At the PET-MAD-S 1.6 (machine-learned potential) level, ZnCd5S2Te4 in P3m1 shows a cell volume V (12 atoms) of 367.2 Å³. At the DFT-PBEsol level, TiVNi2Si2Ge2 in Fmmm shows a volume of the unit cell (Z = 4) of 410.1 Å³ and a volume per atom of 12.82 Å³. According to DFT-PBEsol, yttrium(III) oxide in P21/m has a unit cell volume (20 atoms) of 268.8 Å³. At the DFT-r2SCAN level, Na3Li(SO4)2·6H2O in R3c shows a conventional cell volume (hexagonal axes) of 1816 Å³ and a number of atoms in the cell of 192. According to r2SCAN+rVV10, SrCaSi in Pnma has a conventional cell volume of 358.8 Å³ and a number of formula units Z of 4. At the DFT-PBEsol level, Ca3MgC4N8 in R-3m shows a unit-cell volume (hexagonal axes, Z = 3) of 640.0 Å³. At the PET-OMat-S (machine-learned potential) level, cuprite (dicopper oxide) shows a conventional cell volume of 78.56 Å³ and a number of atoms in the cell of 6. According to DFT-HSE06, Mg3Cd2Se5 in I-4m2 has a volume of the unit cell of 548.0 Å³, a number of atoms in the cell of 20 and a volume per atom of 27.40 Å³. At the r2SCAN+U+rVV10 level, Ni3SnO5 in P-1 shows a conventional cell volume (Z = 8) of 727.9 Å³ and a volume per atom of 10.11 Å³. At the DFT-PBEsol level, Si3GeO8 in P3 shows a volume of the conventional unit cell of 188.0 Å³ and a number of formula units Z of 1. At the r2SCAN+rVV10 level, ZrOTe in P4/nmm shows a cell volume V (Z = 2) of 119.9 Å³. According to DFT-HSE06, Fe14AlGe in Cmmm (remark: doubtful) has a volume of the conventional unit cell of 404.6 Å³, a number of formula units Z of 2 and a volume per atom of 12.64 Å³. At the PET-OMat-S (machine-learned potential) level, copper(II) oxide in P3m1 shows a unit cell volume (Z = 6) of 138.5 Å³. At the DFT-HSE06 level, Ga2B2As3Sb in P3m1 shows a conventional cell volume of 153.7 Å³ and a number of formula units Z of 1. At the r2SCAN+rVV10 level, olivine-type Mg2SnSe4 shows a conventional cell volume (Z = 4) of 698.9 Å³. According to DFT-PBEsol, Ta2CuGa3 in P63/mmc has a volume of the conventional unit cell (12 atoms) of 173.5 Å³ and a volume per atom of 14.46 Å³. According to DFT-r2SCAN, MnPd72Si23 in P1 has a unit cell volume (Z = 1) of 1395 Å³. According to rigid-ion Morse (force field), Ba3ZrTi2O9 in Amm2 (remark: doubtful) has a volume of the unit cell of 406.1 Å³ and a number of formula units Z of 2. According to DFT-r2SCAN, Cr3MnB2 in F222 has a unit cell volume (48 atoms) of 445.9 Å³ and a volume per atom of 9.290 Å³. According to DFT-PBE, Zr3TiNi4Sn4 in P-43m has a volume of the unit cell of 226.6 Å³ and a number of formula units Z of 1. At the DFT-r2SCAN level, PbGe3Te4 in Cm shows a unit-cell volume (16 atoms) of 483.4 Å³. According to optB88-vdW, B2 MgSc in Pm-3m has a unit cell volume of 46.38 Å³, a number of formula units Z of 1 and a volume per atom of 23.19 Å³. At the DFT-r2SCAN level, CaY2Ni4Ga2 in C2/m shows a unit cell volume (18 atoms) of 323.1 Å³. According to DFT (LDA), CsNaIn2O2 in Cm has a cell volume of 278.1 Å³ and a number of formula units Z of 2.